orthorhombic Zn2(TeO3)F2 in Pnma, #62 by DFT (r2SCAN) → static relative permittivity 10.9
monoclinic NiAu2ZrO4 in C2/c, #15 by r2SCAN+U → mean atomic volume 13.4 Å^3/atom
RuxNi1−xSi (x = 0.25) in P2_13, #198, statistically disordered mixed crystal by DFT (r2SCAN) → ΔH_f -0.48 eV atom⁻¹
V3Ir4Al8 in Pm-3m by DFT (r2SCAN) → logarithmic volume derivative of the magnetic moment 0.78, bulk modulus of elasticity 177 GPa